First-principles data

We ran GW (G0W0 from r²SCAN) on C4H6CuO5 [Pmn2_1] and found that its distance between the two spins' valence tops is 0.04 eV, its distance between the two spins' conduction bottoms is 2.46 eV, its quasiparticle weight at valence top is 0.73 and its quasiparticle weight at conduction bottom is 0.68. We ran GW (G0W0 from r²SCAN) on Al2VO5 [Cmcm] and found that its distance between the two spins' valence tops is 2.70 eV, its distance between the two spins' conduction bottoms is 0.84 eV, its quasiparticle weight at valence top is 0.68 and its quasiparticle weight at conduction bottom is 0.68.